DFT results

With r2SCAN+U, we obtain for VO2 (F-43m) a volume of the unit cell of 551.3 Å³, a number of atoms in the cell of 24 and a volume per atom of 22.97 Å³.
Calculations on ordered ZnS0.2Se0.8 (R3m, rhombohedral) with PBEsol yield a volume of the unit cell (hexagonal axes) of 651.1 Å³, a number of atoms in the cell of 30 and a volume per atom of 21.70 Å³.
With r2SCAN+U, we obtain for rutile-type NiF2 a volume of the unit cell (Z = 2) of 66.78 Å³ and a volume per atom of 11.13 Å³.
Calculations on BaAlAgGe2 (I-4m2) with r2SCAN+D3(BJ) yield a volume of the unit cell (Z = 2) of 222.2 Å³ and a volume per atom of 22.22 Å³.